r2SCAN+U predicts that triclinic ScZrV2O6 (P1, no. 1) has a C24 of 7.0 GPa, a C25 of -3.6 GPa, a C26 of -0.4 GPa, a C34 of -5.4 GPa, a C35 of -2.4 GPa and a C36 of 0.4 GPa.
HSE06 hybrid DFT predicts that Sr3TiV2O9 (C2) has an optical dielectric constant of 5.50, a refr. index of 2.34, a linear birefringence of 0.042, a reflectivity below the band gap of 0.162 and an electronic contribution to the polarizability of 25.1 Å³ per formula unit.
Boltzmann equation in r2SCAN predicts that rhombohedral Ba4ZrO6 (R-3c, no. 167) has an off-diagonal share of the lattice thermal conductivity at 300 K from r2SCAN Boltzmann transport of 19.03 %, a max-to-min anisotropy ratio of the phonon thermal conductivity at 300 K from r²SCAN BTE calculations of 1.53, a lowest directional κ_L at 300 K (r2SCAN) of 1.76 W/(m K), a mean phonon Γ/ω at 300 K (r2SCAN BTE) of 3.30 % and an average lattice thermal conductivity at 300 K from the Boltzmann transport equation with r2SCAN of 2.07 W/(m K).
MACE-MPA-0 (machine-learned potential) gives orthorhombic Pt7Ge4 (Imm2, no. 44) a V/N of 16.6 Å³/atom.
r2SCAN shifted to the HSE06 gap + SOC predicts that Ba3PbCl8 (I4/mmm) has a long-wavelength refractive index of 1.81, an optical dielectric constant of 3.29, a n at 589 nm of 1.85, a Δn (long-wavelength limit) of 0.000, a birefringence (λ = 589 nm) of 0.000 and an Abbe coefficient of 28.
r2SCAN+rVV10 predicts that Pt(111) on WSi-ended W5Si3(110) (W5Si3 structure) (remark: this method failed its lab check) has an interfacial work of separation of 5.14 J/m2, a work of adhesion W_ad (at most 2γ_metal) of 4.20 J/m2 and a contact angle θ of 0 °.
r2SCAN meta-GGA gives tetragonal Y2Pt3InGa4 (P-4m2, no. 115) an yttrium 4d density of states at the Fermi energy per eV per yttrium atom of 0.73, a platinum 5d density of states at the Fermi energy per eV per platinum atom of 0.27, an indium 5s density of states at the Fermi energy per eV per indium atom of 0.023, an indium 5p density of states at the Fermi energy per eV per indium atom of 0.25, a gallium 4s density of states at the Fermi energy per eV per gallium atom of 0.034 and a gallium 4p density of states at the Fermi energy per eV per gallium atom of 0.39.
CHGNet 0.3.0 (machine-learned potential) predicts that monoclinic FeAlO4 (P21/c, no. 14) (remark: not the ground state; without LO-TO splitting) has a maximum zone-center phonon frequency (no LO-TO splitting) of 695 cm⁻¹.
r2SCAN+rVV10 predicts that RbTaSiS5 (P-1) has a formation energy relative to the convex hull of 0.0 meV atom⁻¹, an energy of cohesion of 4.82 eV/atom, a ρ of 3.91 g/cm³ and a spin-orbit-corrected formation energy per atom of -1.146 eV/atom.
HSE06+D3 predicts that rhombohedral LiH3N3C3Se3Cl (R3m, no. 160) (external pressure of 4 GPa) has a calculated minimum direct band gap of 2.120 eV.
r2SCAN meta-GGA gives tetragonal Al5As4Sb (I-4, no. 82) a bulk modulus B_0 of 71 GPa.
r2SCAN+U shifted to the HSE06 gap gives trigonal CdSnVF6 (P-31c, no. 163) an ordinary index n_o at 589 nm (E ⊥ c) of 1.76 and a real part of the refractive index for E ∥ c at 589 nm of 1.73.